Calculated properties

[r2SCAN] CuCrSe2 (space group R3m), temp. 300 K: cutoff frequency for 50% of the phonon heat transport in 100 nm grains = 50 cm⁻¹, cutoff frequency for 90% of the phonon heat transport in 100 nm grains = 139 cm⁻¹
[r2SCAN] Sn5Si3 (space group Cm) (remark: without LO-TO splitting): top zone-centre optical mode = 347 cm⁻¹
[r2SCAN+rVV10] Cs2La2HfSe6 (space group C2/m): E_above_hull = 39 meV per atom, E_coh per atom = 4.91 eV atom⁻¹, ρ_calc = 5.07 g/cm3, formation enthalpy with spin-orbit coupling = -1.920 eV atom⁻¹
[r2SCAN with HSE06 band edges] KTaS5 (space group P21/c), O on S's site, site 4e at 0.2 0.22 0.81, in the growth that favours it most: defect formation enthalpy with the Fermi energy at midgap = 1.48 eV
[r2SCAN with spin–orbit coupling] BaSrMgP2 (space group Cmc2_1): intrinsic carrier concentration at 900 K = 2.2e+16 cm⁻³
[r2SCAN+U] wolframite-type MnReO4: average volume per atom = 11.4 Å³ per atom
[r2SCAN] Sr5Ag4Zn (space group P4/mmm): Vzz(Zn) = 0.58 ×10²¹ V/m², quadrupole asymmetry parameter for zinc = 0.00, magnitude of CQ(Zn) = 1.70 MHz, Zn NQR frequency ν_NQR (highest line) = 0.510 MHz
[r2SCAN] In5PSb4 (space group R3m), (0001) in-plane biaxial strain of +3%: minimum optical phonon frequency ω_min at the Γ point (imaginary modes negative) = 27.35 cm⁻¹
[r2SCAN] Sc4Ir3Sn (space group P4/mmm): modulus of rigidity = 53 GPa, E-modulus = 142 GPa
[r2SCAN+rVV10] Rb3Sc2Cl9 (space group R-3c): C11 = 40.8 GPa, C12 = 14.3 GPa, C13 = 9.3 GPa, C33 = 34.8 GPa, C44 = 4.1 GPa, C14 = 0.0 GPa
[r2SCAN] Cu3Mn3S8 (space group R-3m): Mn local moment = 3.21 Bohr magnetons
[r2SCAN] Ca2RhGe (space group Amm2): Re(ε) at 633 nm = -6.9, imaginary part of the dielectric function at 633 nm = 18